| Crystal | Space group | Functional | Hull distance [meV/atom] | Cohesive energy of the solid [eV atom⁻¹] | Fermi-level density of states [per eV per atom] | Bare Sommerfeld coefficient [mJ/(mol K²)] | D_calc [g cm⁻³] | Formation energy with SOC [eV atom⁻¹] |
|---|---|---|---|---|---|---|---|---|
| monoclinic CoZrHfSi2 | C2/m | r2SCAN | 0.0 | 6.10 | 0.36 | 4.20 | 8.13 | -0.877 |